Simulation summary

| Crystal | Space group | Case | Functional | Remark | Result |
|---|---|---|---|---|---|
| C₈H₁₃NO₆ | No. 4 | - | r2SCAN+rVV10 | - | V_zz(N) -3.34 ×10²¹ V/m²; (V_xx − V_yy)/V_zz at the N site 0.05; unsigned quadrupole coupling constant (QCC) of N 1.65 MHz; highest zero-field quadrupole resonance frequency of the N nuclei 1.26 MHz |
| AsS₂ | No. 4 | evaluated at temperature T = 300 K | r2SCAN+rVV10 | - | lattice heat conductivity 1.7 W/m·K; isotopically pure κ_ph 1.7 W/m·K; lattice thermal conductivity of a polycrystal with 100 nm grains 1.3 W/m·K; phonon thermal diffusivity D_ph 1.0 mm²/s; constant-volume heat capacity 1.64 MJ/(m³ K); heat-capacity-weighted anharmonic phonon linewidth as a percentage of frequency 1.7 |
| Ca₂RhAg | No. 123 | - | DFT (r2SCAN) | - | R(450 nm) 57 %; R(550 nm) 60 %; R(633 nm) 64 %; R(650 nm) 65 % |
| Nb2VB6 | P6/mmm | - | DFT (r2SCAN) | - | unscreened Drude plasma energy 6.69 eV; minimum unscreened ħω_p over polarizations 6.14 eV; lowest plasmon frequency 23.63 eV; quasi-static Q_LSPR (−ε_1/ε_2) at 633 nm 0.82; percentage of solar radiation absorbed by an opaque slab 29 %; visible transmittance T_vis at a film thickness of 10 nm 28 % |
| CuGaTeS | Cc | - | DFT (r2SCAN) | - | largest principal value of the r2SCAN BTE lattice thermal conductivity tensor at 300 K 8.98 W/m·K |
| alpha-bismuth(III) oxide | - | native bismuth interstitial, under the most favorable growth conditions for the defect | r2SCAN with HSE06 band edges | - | formation energy ΔE_f with the Fermi level at the center of the bandgap 3.45 eV |
| YAg2BiSe4 | P2/m | - | DFT (r2SCAN) | - | elastic tensor component C11 72.1 GPa; elastic tensor component C12 44.6 GPa; elastic tensor component C13 49.6 GPa; elastic tensor component C22 107 GPa; elastic tensor component C23 48.5 GPa; elastic tensor component C33 96.9 GPa |
| Zr₃SiO₈ | No. 121 | zirconium monovacancy, 4d site at (0, 0.5, 0.25) | r2SCAN with HSE06 band edges | further charges may be stable | trap level E_t − E_v (+/0) 1.47 eV; trap depth E_c − E_t (+/0) 4.19 eV; trap level E_t − E_v (0/−) 1.67 eV; trap depth E_c − E_t (0/−) 3.99 eV; trap level E_t − E_v (−/3−) 1.69 eV; trap depth E_c − E_t (−/3−) 3.96 eV |
| HfO₂(10-1) [P2₁/c]/BaTiO₃(110) [P4mm] interface | - | - | r2SCAN+rVV10 | - | work of separation W_sep 2.15 J/m^2; d_min (film–substrate) 1.88 Å; interface dipole potential 0.22 eV |
| BiIn₂CrS₆ | No. 11 | - | r2SCAN+rVV10 | - | 3d-projected electron count per Cr site in the occupied bands 4.7; occupied Cr 3d band center relative to the Fermi level -2.73 eV; 3p-projected electron count per S site in the occupied bands 4.6; occupied S 3p band center relative to the Fermi level -3.24 eV |
| Bi₆ZnO₇(PO₄)₂ | No. 5 | iron substitutional on zinc | hybrid DFT (HSE06) | - | trap level E_t − E_v (2+/+) 0.07 eV; trap depth E_c − E_t (2+/+) 3.99 eV; trap level E_t − E_v (+/0) 2.45 eV; trap depth E_c − E_t (+/0) 1.61 eV; trap level E_t − E_v (0/−) 3.76 eV; trap depth E_c − E_t (0/−) 0.30 eV |
| CuCoO₃ | No. 148 | (0001) face, outermost layer Cu, subsurface 3 O | r2SCAN+U | - | shift of the outer Cu atoms toward the vacuum, relative to the slab midplane -0.51 Å |